{"formula": "ordered LiI0.5Cl0.5", "sg": "P4/mmm", "xc": "PET-OMAD-S (machine-learned potential)", "remark": "doubtful: the cell and its end members may not have kept one structure", "enthalpy of mixing ΔH_mix from the Fm-3m end members LiCl and LiI [meV/atom]": 78.62}